DFT results

Compound & Symmetry & Functional & Result \\
\hline
delta-TiH2 & - & r²SCAN & unit cell volume 85.45 Å³; number of formula units Z 4 \\
monoclinic C2H13B11KNO & No. 12 & r²SCAN+rVV10 & volume of the conventional unit cell 1101 Å³; number of formula units Z 4; volume per atom 9.490 Å³ \\
CsSiN & P4/nmm & r²SCAN-L & unit cell volume (6 atoms) 195.1 Å³ \\
hexagonal Cd3B2Pb3C2 & No. 187 & AM05 & unit-cell volume (10 atoms) 190.2 Å³ \\
monoclinic V16NSe15 & No. 8 & r²SCAN & unit cell volume (64 atoms) 1137 Å³ \\
tetragonal TiZrSr2O6 & No. 99 & GGA-PBEsol & unit-cell volume (10 atoms) 131.0 Å³ \\
orthorhombic La2TeS3 & No. 28 & r²SCAN+rVV10 & unit cell volume 299.8 Å³; number of formula units Z 2 \\
YNi2B2C & I4/mmm & GGA-PBE & volume of the unit cell (12 atoms) 130.7 Å³ \\
tetragonal AgSr2 & No. 139 & r²SCAN+D4 & unit-cell volume (6 atoms) 223.9 Å³; volume per atom 37.32 Å³ \\
Sm(HSeO3)(SeO3)·2H2O & P212121 & r²SCAN+rVV10 & cell volume 754.6 Å³; number of formula units Z 4 \\
K2CdO(O2) & Cc & r²SCAN+rVV10 & volume of the unit cell (24 atoms) 420.2 Å³ \\
tetragonal WZr2C2 & No. 127 & PET-MAD-S 1.6 (machine-learned potential) & unit cell volume (10 atoms) 130.5 Å³ \\
rhombohedral AlLaO3 & - & GGA-PBEsol & conventional cell volume (hexagonal axes, Z = 6) 323.8 Å³ \\
tetragonal Pt3Ir & No. 123 & LDA & unit cell volume (Z = 1) 58.05 Å³ \\
hexagonal Fe4GdB & No. 191 & r²SCAN & cell volume 158.9 Å³; number of formula units Z 2 \\
InSb-I & - & r²SCAN+D3(BJ) & unit cell volume (Z = 4) 277.3 Å³ \\